[LAK] IrMn intermetallic (P4/mmm, #123) (remark: doubtful; other calculations of this phase find no net moment): net moment per formula unit = 3.06 μB
[r²SCAN+rVV10] BiAgTeBr2 (Cmcm, #63): net moment per formula unit = 0.00 μB
[HSE06 hybrid DFT] Ga4HgSb4Te (R3m, #160): net moment per formula unit = 0.00 μB
[r2SCAN meta-GGA] PuAl4 intermetallic (Imma, #74): net moment per formula unit = 0.00 μB
[r2SCAN meta-GGA] aluminum orthoborate (Cc, #9): net moment per formula unit = 0.00 μB
[r2SCAN meta-GGA] Co5Al intermetallic (P-62m, #189): net moment per formula unit = 8.44 μB
[r²SCAN+rVV10] Cs2HfNiAs2 (P-4m2) (remark: the magnetic order is undecided): net moment per formula unit = 0.30 μB
[r²SCAN+U+rVV10] lithium molybdenum fluoride (LiMoF4) (P21/c, #14): net moment per formula unit = 0.00 μB
[DFT (PBEsol)] iron nickel oxide (FeNi2O3) (P-3m1, #164) (remark: not the ground state; doubtful): net moment per formula unit = 6.91 μB
[PBE+U] Fe2Ga2SiO8 (C2/m): net moment per formula unit = 0.00 μB
[r2SCAN meta-GGA] lithium nickel iron oxide (Li4NiFe3O8) (P2/m, #10): net moment per formula unit = 0.00 μB
[r²SCAN0] perovskite europium titanate (Pm-3m, #221) (remark: in its own antiferromagnetic order): net moment per formula unit = 0.00 μB
[DFT (PBEsol)] promethium oxide (C2/m, #12) (remark: 4f moments left out): net moment per formula unit = 0.00 μB
[r2SCAN meta-GGA] lithium gallium hydride (P3121, #152): net moment per formula unit = 0.00 μB
[r2SCAN meta-GGA] La3Fe5ZrO14 (P321) (remark: another spin order may be lower): net moment per formula unit = 4.99 μB
[HSE06+D3] Hg5Te4S (R3m, #160): net moment per formula unit = 0.00 μB